{"formula": "BaLa₂MnS₅", "sg": "I4/mcm, #140", "xc": "r2SCAN", "net magnetization [μB per atom]": 0.00}
{"formula": "CoFeMoSi₂Ta", "sg": "Pmn2₁, #31", "xc": "r2SCAN+rVV10", "average volume per atom [Å³/atom]": 12.7}
{"formula": "MnSbSe2I", "sg": "C2/m", "xc": "r2SCAN+rVV10 shifted to the HSE06 gap", "n(589 nm) at 27° from c": 3.23, "RI at 589 nm (vibration direction 8° from b)": 3.88, "real part of the refractive index at 589 nm with the electric field 30° off the a axis": 3.98}
{"formula": "Cs₂GaLi₃O₄", "sg": "Ibam, #72", "case": "(001) facet, top layer a half layer of Cs, then 2 O, from the bulk band edges", "xc": "r2SCAN", "surface ionization energy [eV]": 2.33}
{"formula": "AlNi₂Ti", "sg": "Fm3̄m, #225", "xc": "PBEsol", "remark": "without LO-TO splitting", "top zone-centre optical mode [1/cm]": 328}
{"formula": "CeP₂S₇Tl₂", "sg": "P2₁/c, #14", "xc": "r2SCAN", "energy required to separate the solid into free neutral atoms [eV per atom]": 3.88}
{"formula": "layered antiperovskite Li7O2Br3", "sg": "I4/mmm", "xc": "r2SCAN", "vibrational Helmholtz free energy at 50 K [meV per atom]": 51, "vibrational Helmholtz free energy at 100 K [meV per atom]": 48, "vibrational Helmholtz free energy at 200 K [meV per atom]": 36, "vibrational Helmholtz free energy at 298 K [meV per atom]": 14, "vibrational Helmholtz free energy at 600 K [meV per atom]": -90, "vibrational Helmholtz free energy at 1000 K [meV per atom]": -286}
{"formula": "Ge₃Rh₄Sb", "sg": "Pm, #6", "xc": "r2SCAN", "density of states at the Fermi level [per eV per atom]": 0.30}